Q: What does PET-MAD-S 1.6 (machine-learned potential) give for PtSn<sub>3</sub>S<sub>8</sub> (space group R-3m, no. 166)?
A: The cell volume (hexagonal axes, Z = 3) is 827.5 Å³.

Task: estimate the DFT-PBEsol result for CrV<sub>2</sub>MoO<sub>6</sub> (space group R3, no. 146).
Answer: conventional cell volume (hexagonal axes, Z = 3) 286.7 Å³ and volume per atom 9.556 Å³

Q: What does DFT-HSE06 give for Ta<sub>2</sub>O<sub>3</sub>Br<sub>3</sub> (space group Amm2, no. 38)?
A: The conventional cell volume is 1862 Å³, the number of atoms in the cell is 64 and the volume per atom is 29.09 Å³.

Task: estimate the DFT-PBE result for anti-CdI2-type Ag<sub>2</sub>F.
Answer: unit cell volume (Z = 1) 46.40 Å³

Q: What does DFT-r2SCAN give for Sr<sub>2</sub>Mn<sub>2</sub>SbAs<sub>3</sub> (space group Imm2, no. 44)?
A: The unit cell volume is 392.6 Å³ and the number of formula units Z is 2.

Q: What does DFT-r2SCAN give for In<sub>4</sub>As<sub>2</sub>NP (space group Cm, no. 8)?
A: The volume of the unit cell is 386.0 Å³, the number of formula units Z is 2 and the volume per atom is 24.13 Å³.

Q: What does GFN1-xTB (tight binding) give for ordered CuI<sub>0.5</sub>Br<sub>0.5</sub> (space group P-4m2, no. 115)?
A: The conventional cell volume (4 atoms) is 108.6 Å³ and the volume per atom is 27.15 Å³.

Q: What does DFT-r2SCAN give for Au<sub>6</sub>Zn<sub>2</sub>Ge (space group C2/m, no. 12)?
A: The unit cell volume is 308.0 Å³ and the number of formula units Z is 2.

Task: estimate the r2SCAN+rVV10 result for Bi2Sn3Te2S4 (space group R-3m).
Answer: unit cell volume (hexagonal axes) 912.4 Å³ and number of formula units Z 3

Task: estimate the DFT-r2SCAN result for AuAlSeTe (space group I2<sub>1</sub>2<sub>1</sub>2<sub>1</sub>, no. 24).
Answer: unit-cell volume (Z = 4) 436.9 Å³

Q: What does PET-OMat-S (machine-learned potential) give for ZrTi3N4 (space group C2/m)?
A: The cell volume V is 164.8 Å³ and the number of formula units Z is 2.

Task: estimate the DFT-r2SCAN result for Zr4Fe2N (space group Fd-3m).
Answer: unit cell volume (112 atoms) 1840 Å³

Q: What does DFT-r2SCAN give for PdBe<sub>4</sub>Zn (space group R3m, no. 160)?
A: The volume of the conventional unit cell (hexagonal axes, Z = 3) is 180.9 Å³.

Task: estimate the r2SCAN+rVV10 result for NbRuBi (space group I4mm, no. 107).
Answer: volume of the conventional unit cell (36 atoms) 771.8 Å³

Task: estimate the optB86b-vdW result for Ni4AlGe3 (space group Im-3m).
Answer: unit-cell volume (Z = 2) 200.4 Å³

Q: What does DFT-r2SCAN give for HfIn<sub>5</sub>Pt<sub>4</sub> (space group C2/m, no. 12)?
A: The unit cell volume is 404.5 Å³ and the number of formula units Z is 2.

Task: estimate the DFT-r2SCAN result for CsCuZrS<sub>3</sub> (space group Cmcm, no. 63).
Answer: volume of the unit cell (Z = 4) 579.4 Å³

Q: What does r2SCAN+rVV10 give for IrAsSe (space group P2<sub>1</sub>3, no. 198)?
A: The conventional cell volume (12 atoms) is 211.1 Å³.

Q: What does DFT (LDA) give for MgHg<sub>2</sub>ZnTe<sub>4</sub> (space group I-4, no. 82)?
A: The unit-cell volume is 504.5 Å³ and the number of formula units Z is 2.

Task: estimate the DFT (LDA) result for Si<sub>3</sub>CGe<sub>2</sub> (space group P3m1, no. 156).
Answer: cell volume V (6 atoms) 102.3 Å³

Task: estimate the DFT-r2SCAN result for ZnO<sub>2</sub> (space group P4<sub>2</sub>/mnm, no. 136).
Answer: volume of the unit cell 62.56 Å³ and number of formula units Z 2

Q: What does vdW-DF2 give for Sc<sub>5</sub>Ru<sub>4</sub>Ga (space group P4/mmm, no. 123)?
A: The unit cell volume is 180.9 Å³ and the number of atoms in the cell is 10.

Task: estimate the r2SCAN+rVV10 result for Cs4Zr9N12 (space group P-3).
Answer: volume of the unit cell 785.5 Å³ and number of atoms in the cell 25

Task: estimate the PET-OMat-S+D3(BJ) (machine-learned potential) result for LiBaP (space group P-6m2, no. 187).
Answer: volume of the conventional unit cell 73.51 Å³, number of atoms in the cell 3 and volume per atom 24.50 Å³